Simulation summary

Formula & Symmetry & Functional & Result \\
\hline
Ni7Al3 & C2/m & DFT-r2SCAN & ⟨q$_{Bader}$⟩(Ni) -0.85 e; ⟨q$_{Bader}$⟩(Al) 1.99 e \\
intermetallic YNi$_4$Pd & F$\bar{4}$3m, no. 216 & DFT-r2SCAN & ⟨q$_{Bader}$⟩(Y) 1.68 e; ⟨q$_{Bader}$⟩(Ni) -0.28 e; ⟨q$_{Bader}$⟩(Pd) -0.56 e \\
Mn$_2$Fe$_3$V(PO$_4$)$_6$ & R3, no. 146 & r²SCAN+U & ⟨q$_{Bader}$⟩(Mn) 1.64 e; ⟨q$_{Bader}$⟩(Fe) 2.07 e; ⟨q$_{Bader}$⟩(V) 2.46 e; ⟨q$_{Bader}$⟩(P) 3.90 e; ⟨q$_{Bader}$⟩(O) -1.47 e \\
CsSb4O6Br & P6/mmm & r²SCAN+rVV10 & ⟨q$_{Bader}$⟩(Cs) 0.91 e; ⟨q$_{Bader}$⟩(Sb) 1.85 e; ⟨q$_{Bader}$⟩(O) -1.26 e; ⟨q$_{Bader}$⟩(Br) -0.76 e \\
Sr6CuAg3 & P21/m & DFT-r2SCAN & ⟨q$_{Bader}$⟩(Sr) 1.12 e; ⟨q$_{Bader}$⟩(Cu) -1.59 e; ⟨q$_{Bader}$⟩(Ag) -1.71 e \\
ytterbium bromide (YbBr$_3$) & C2/m, no. 12 & r²SCAN+rVV10 & ⟨q$_{Bader}$⟩(Yb) 1.93 e; ⟨q$_{Bader}$⟩(Br) -0.64 e \\
SrRh$_6$GeAs$_3$ & P$\bar{6}$m2, no. 187 & DFT-r2SCAN & ⟨q$_{Bader}$⟩(Sr) 1.36 e; ⟨q$_{Bader}$⟩(Rh) -0.24 e; ⟨q$_{Bader}$⟩(Ge) 0.46 e; ⟨q$_{Bader}$⟩(As) -0.12 e \\
ZrTeSeS & P2$_1$/m, no. 11 & r²SCAN+rVV10 & ⟨q$_{Bader}$⟩(Zr) 2.00 e; ⟨q$_{Bader}$⟩(Te) -0.15 e; ⟨q$_{Bader}$⟩(Se) -0.69 e; ⟨q$_{Bader}$⟩(S) -1.15 e \\
Hf4Zr5 & I4/mmm & DFT-r2SCAN & ⟨q$_{Bader}$⟩(Hf) -0.34 e; ⟨q$_{Bader}$⟩(Zr) 0.27 e \\
intermetallic Sc$_3$Zn$_2$Ga$_4$ & C2/m, no. 12 & DFT-r2SCAN & ⟨q$_{Bader}$⟩(Sc) 1.45 e; ⟨q$_{Bader}$⟩(Zn) -0.56 e; ⟨q$_{Bader}$⟩(Ga) -0.81 e \\
KZnPO$_4$ & Pna2$_1$, no. 33 & DFT-r2SCAN & ⟨q$_{Bader}$⟩(K) 0.89 e; ⟨q$_{Bader}$⟩(Zn) 1.39 e; ⟨q$_{Bader}$⟩(P) 3.88 e; ⟨q$_{Bader}$⟩(O) -1.54 e \\
SrCo3B2 & P6/mmm & DFT-r2SCAN & ⟨q$_{Bader}$⟩(Sr) 1.21 e; ⟨q$_{Bader}$⟩(Co) -0.09 e; ⟨q$_{Bader}$⟩(B) -0.47 e \\
scandium gold aluminum germanide (ScAuAl$_4$Ge$_2$) & R$\bar{3}$m, no. 166 & DFT-r2SCAN & ⟨q$_{Bader}$⟩(Sc) 1.56 e; ⟨q$_{Bader}$⟩(Au) -4.13 e; ⟨q$_{Bader}$⟩(Al) 1.87 e; ⟨q$_{Bader}$⟩(Ge) -2.45 e \\
Ag$_2$TiGeO$_5$ & Cmc2$_1$, no. 36 & DFT-r2SCAN & ⟨q$_{Bader}$⟩(Ag) 0.65 e; ⟨q$_{Bader}$⟩(Ti) 2.30 e; ⟨q$_{Bader}$⟩(Ge) 2.48 e; ⟨q$_{Bader}$⟩(O) -1.22 e \\
CsCu(SO4)2 & P-1 & DFT-r2SCAN & ⟨q$_{Bader}$⟩(Cs) 0.93 e; ⟨q$_{Bader}$⟩(Cu) 1.40 e; ⟨q$_{Bader}$⟩(S) 4.05 e; ⟨q$_{Bader}$⟩(O) -1.31 e \\
Na$_3$Al$_2$(PO$_4$)$_2$F$_3$ & Cmc2$_1$, no. 36 & DFT-r2SCAN & ⟨q$_{Bader}$⟩(Na) 0.90 e; ⟨q$_{Bader}$⟩(Al) 2.63 e; ⟨q$_{Bader}$⟩(P) 3.91 e; ⟨q$_{Bader}$⟩(O) -1.63 e; ⟨q$_{Bader}$⟩(F) -0.90 e \\
calcium nickel iron nitride (Ca$_2$NiFeN$_2$) & Pmmm, no. 47 & DFT-r2SCAN & ⟨q$_{Bader}$⟩(Ca) 1.43 e; ⟨q$_{Bader}$⟩(Ni) 0.07 e; ⟨q$_{Bader}$⟩(Fe) 0.29 e; ⟨q$_{Bader}$⟩(N) -1.61 e \\
K$_2$PoBr$_6$ & P2$_1$/c, no. 14 & r²SCAN+rVV10 & ⟨q$_{Bader}$⟩(K) 0.86 e; ⟨q$_{Bader}$⟩(Po) 1.64 e; ⟨q$_{Bader}$⟩(Br) -0.56 e \\
uranium scandium antimonide (U$_3$ScSb$_5$) & P6$_3$/mcm, no. 193 & r²SCAN+rVV10 & ⟨q$_{Bader}$⟩(U) 1.40 e; ⟨q$_{Bader}$⟩(Sc) 1.45 e; ⟨q$_{Bader}$⟩(Sb) -1.13 e \\
intermetallic Ta$_6$VOs & I4/mmm, no. 139 & DFT-r2SCAN & ⟨q$_{Bader}$⟩(Ta) 0.26 e; ⟨q$_{Bader}$⟩(V) 0.49 e; ⟨q$_{Bader}$⟩(Os) -2.03 e \\
YSc2Sn & P4/mmm & DFT-r2SCAN & ⟨q$_{Bader}$⟩(Y) 1.00 e; ⟨q$_{Bader}$⟩(Sc) 0.69 e; ⟨q$_{Bader}$⟩(Sn) -2.38 e \\
Eu$_2$H$_2$ICl & P4mm, no. 99 & DFT-r2SCAN & ⟨q$_{Bader}$⟩(Eu) 1.48 e; ⟨q$_{Bader}$⟩(H) -0.70 e; ⟨q$_{Bader}$⟩(I) -0.74 e; ⟨q$_{Bader}$⟩(Cl) -0.82 e \\
LaAu3Bi & Cmcm & DFT-r2SCAN & ⟨q$_{Bader}$⟩(La) 1.73 e; ⟨q$_{Bader}$⟩(Au) -0.74 e; ⟨q$_{Bader}$⟩(Bi) 0.49 e \\
thallium indium selenide (Tl$_5$In$_3$Se$_8$) & P$\bar{4}$2m, no. 111 & r²SCAN+rVV10 & ⟨q$_{Bader}$⟩(Tl) 0.60 e; ⟨q$_{Bader}$⟩(In) 1.12 e; ⟨q$_{Bader}$⟩(Se) -0.80 e \\